DFT results

ordered TaSi$_{1.5}$Ge$_{0.5}$C$_{2}$ in I$\bar{4}$m2, no. 119 | DFT (r2SCAN) | unit cell volume (20 atoms) 272.9 Å³
CH$_{3}$BF$_{2}$ in P2$_{1}$/m, no. 11 | r2SCAN+D4 | unit cell volume 146.2 Å³ | number of atoms in the cell 14
CoPdCaP$_{2}$ in I$\bar{4}$m2, no. 119 | DFT-PBE | unit cell volume 155.9 Å³ | number of formula units Z 2
ZrZnN$_{2}$ in Pna2$_{1}$, no. 33 | DFT (r2SCAN) | unit cell volume (Z = 4) 217.1 Å³
zinc-blende GaN | WC | unit cell volume (8 atoms) 92.19 Å³ | volume per atom 11.52 Å³
Ge$_{3}$Cl$_{5}$F in Cm, no. 8 | r2SCAN+rVV10 | unit cell volume (36 atoms) 932.8 Å³
BiS$_{2}$ in C2/m, no. 12 | r2SCAN+rVV10 | unit cell volume 294.4 Å³ | number of atoms in the cell 12
NbInTlNaTe$_{4}$ in I222, no. 23 | PET-OMat-S (machine-learned potential) | unit cell volume (Z = 2) 563.5 Å³
Rh$_{7}$Dy$_{4}$Ge$_{6}$ in Im$\bar{3}$m, no. 229 | DFT (r2SCAN) | unit cell volume 580.0 Å³ | number of formula units Z 2
Hf3CTe in Cmcm | DFT (r2SCAN) | unit cell volume 362.2 Å³ | number of atoms in the cell 20
Rh$_{2}$SrGe$_{2}$ in I4/mmm, no. 139 | DFT (r2SCAN) | unit cell volume 191.0 Å³ | number of formula units Z 2
Ga2Al7 in P-3m1 | DFT (r2SCAN) | unit cell volume (Z = 1) 146.3 Å³
GaPd$_{2}$Y$_{3}$ in P4/mmm, no. 123 | DFT (r2SCAN) | unit cell volume (6 atoms) 131.6 Å³
WMgYNaO$_{6}$ in P2$_{1}$, no. 4 | r2SCAN+U | unit cell volume 228.4 Å³ | number of atoms in the cell 20
In$_{3}$AsO$_{7}$ in C222$_{1}$, no. 20 | DFT (r2SCAN) | unit cell volume 499.8 Å³ | number of atoms in the cell 44 | volume per atom 11.36 Å³
Pb$_{2}$SSe in P4/mmm, no. 123 | DFT-PBEsol | unit cell volume 108.3 Å³ | number of formula units Z 1
body-centered cubic Na | DFT-PBEsol (remark: doubtful) | unit cell volume (2 atoms) 72.63 Å³
Bi$_{4}$S$_{3}$OTe$_{2}$ in C222, no. 21 | DFT-PBEsol | unit cell volume 501.6 Å³ | number of atoms in the cell 20
GaZnCoIr in F$\bar{4}$3m, no. 216 | MS-PBEl | unit cell volume 202.8 Å³ | number of formula units Z 4
MgMn$_{2}$Fe$_{2}$P$_{4}$O$_{16}$ in P1, no. 1 | r2SCAN+U | unit cell volume 292.2 Å³ | number of atoms in the cell 25
VWC in Pna2$_{1}$, no. 33 | DFT (r2SCAN) | unit cell volume (12 atoms) 140.1 Å³ | volume per atom 11.67 Å³
AlAg$_{3}$Mg$_{4}$ in P4/mmm, no. 123 | DFT-PBEsol | unit cell volume 144.1 Å³ | number of formula units Z 1 | volume per atom 18.01 Å³
Cd$_{3}$BeSeTe$_{3}$ in Amm2, no. 38 | DFT (r2SCAN) | unit cell volume 484.1 Å³ | number of formula units Z 2
Re$_{3}$B in Cmcm, no. 63 | r2SCAN+D4 | unit cell volume (Z = 4) 196.0 Å³